* SnSbAs2 (R3m): r²SCAN volume of the conventional unit cell (hexagonal axes) 310.3 Å³, number of formula units Z 3
* Sr2ZrTiO6 (Pmm2): PBE volume of the conventional unit cell 136.2 Å³, number of formula units Z 1
* SnCa3 (Pm-3m): r²SCAN unit cell volume (Z = 1) 125.0 Å³
* Mo2VTa (Cmmm): PET-OMat-S (machine-learned potential) cell volume V 126.2 Å³, number of atoms in the cell 8, volume per atom 15.77 Å³
* rock-salt LaP: r2SCAN+rVV10 volume of the conventional unit cell (8 atoms) 221.5 Å³
* LaRuIrSi2 (I-4m2): r²SCAN unit cell volume (Z = 2) 177.6 Å³
* C20H22Br2N2O2 (P-1): r2SCAN+rVV10 cell volume V 466.6 Å³, number of atoms in the cell 48, volume per atom 9.720 Å³
* SiSn (Cm): GFN1-xTB (tight binding) unit-cell volume 321.2 Å³, number of formula units Z 6
* SrBiAuTe3 (P21/m): r2SCAN+rVV10 cell volume V 384.0 Å³, number of atoms in the cell 12, volume per atom 32.00 Å³
* PdSrP (P-6m2): PBEsol unit-cell volume (Z = 3) 192.7 Å³
* CoFe5 (P-1): MEAM (force field) conventional cell volume 69.99 Å³, number of formula units Z 1
* cubic BaF2 (Fm-3m): SevenNet-0 (machine-learned potential) volume of the unit cell (12 atoms) 247.0 Å³, volume per atom 20.58 Å³
* Au2PtLa5 (Pbam): r²SCAN volume of the unit cell 476.6 Å³, number of formula units Z 2
* Mn3BaO6 (C2/m): PBE+U conventional cell volume (40 atoms) 490.4 Å³, volume per atom 12.26 Å³
* In8Se7S (R3m): HSE06+D3 volume of the conventional unit cell (hexagonal axes, 48 atoms) 1435 Å³
* Sn2ZnTe (R3m): HSE06 cell volume V (hexagonal axes, 12 atoms) 391.4 Å³
* ScZrW2MoC5 (Pmn21): r²SCAN volume of the conventional unit cell (Z = 2) 221.0 Å³, volume per atom 11.05 Å³
* Co2ReSi (Fm-3m): SevenNet-0 (machine-learned potential) volume of the conventional unit cell 187.8 Å³, number of atoms in the cell 16
* WHfO4 (Cmmm): RPBE cell volume V (Z = 2) 149.2 Å³, volume per atom 12.43 Å³
* Al6Rh3NiNb2 (I4mm): PBEsol cell volume 336.2 Å³, number of formula units Z 2, volume per atom 14.01 Å³
* SnFe2PbO6 (Fm-3m): PET-OMat-S (machine-learned potential) unit cell volume 478.6 Å³, number of formula units Z 4
* SnTe (R3m): PET-MAD-S 1.6 (machine-learned potential) volume of the unit cell (hexagonal axes, Z = 3) 195.7 Å³
* PbRbBr2I (P4/mmm): PET-OMAD-S (machine-learned potential) unit cell volume (5 atoms) 214.5 Å³
* CuBr-IV: r2SCAN+rVV10 volume of the conventional unit cell 85.52 Å³, number of formula units Z 2